DFT results

When the (11-20) face of Co4Cu2Ni in #160 (4.9 Å film) is calculated with DFT (r2SCAN), the surface energy γ is 2.3 J/m^2. We ran DFT (r2SCAN) on the (100) face of Cu4InLu in #216 and found that its surface energy γ is 1.7 J/m^2. When the (001) face of As12Be8P4Sn7Zr in #1 is calculated with DFT (r2SCAN) (remark: may be polar), the surface energy γ is 0.9 J/m^2. We ran DFT (r2SCAN) on the (100) face of Au3GaSn in #11 (10.9 Å film) and found that its surface energy γ is 0.5 J/m^2. When the (010) face of As3BiGa5Ge in #8 is calculated with DFT (r2SCAN), the surface energy γ is 0.6 J/m^2. We ran DFT (r2SCAN) on the (211) face of Ge6Ir7Tm4 in #229 and found that its surface energy γ is 1.9 J/m^2. We ran DFT (r2SCAN) on the (100) face of Se2Y3 in #62 and found that its surface energy γ is 0.8 J/m^2. When the (010) face of SV in #62 (7.9 Å film) is calculated with MACE-MPA-0 (machine-learned potential), the surface energy γ is 1.0 J/m^2. When the (10-10) face of IrLaSb in #189 (19.4 Å film) is calculated with MACE-MPA-0 (machine-learned potential), the surface energy γ is 0.9 J/m^2. When the (111) surface of LaBi in Fm-3m (ending in half a plane of Bi over La) is calculated with r2SCAN+rVV10, the surface energy γ is 1.4 J/m^2. We ran PET-OMat-S (machine-learned potential) on the (110) surface of MnRh2Al in Fm-3m (4.2 Å film) and found that its surface energy γ is 1.9 J/m^2. We ran DFT (r2SCAN) on the (112) face of AgBaTe2 in #129 and found that its surface energy γ is 0.4 J/m^2. When the (0001) face of AlCl3LiNb2Se3Te in #146 is calculated with r2SCAN+rVV10, the surface energy γ is 0.1 J/m^2. We ran r2SCAN+rVV10 on the (40-1) face of N2O2S2Se in #15 and found that its surface energy γ is 0.2 J/m^2. When the (10-11) face of Mn2NTi3 in #155 is calculated with DFT (r2SCAN), the surface energy γ is 2.3 J/m^2. We ran DFT (PBEsol) on the (100) face of CdHgS3Zn in #4 (18.1 Å film) and found that its surface energy γ is 0.3 J/m^2.